Computed values

Ga2ReTi2 (space group P4/mbm, tetragonal)
functional: DFT (PBEsol)
conventional cell volume: 149.2 Å³
number of atoms in the cell: 10
volume per atom: 14.92 Å³

lithium niobate-type FeTiO3
functional: PET-OMat-S (machine-learned potential)
cell volume V (hexagonal axes, Z = 6): 326.2 Å³